Calculated properties

cubic elpasolite EuNaCs2F6 / r2SCAN+rVV10 (remark: the magnetic order is undecided) / total magnetic moment per formula unit 6.0 μB
Co8RuPd in P2/m / r2SCAN (remark: another spin order may be lower) / total magnetic moment per formula unit 15.87 μB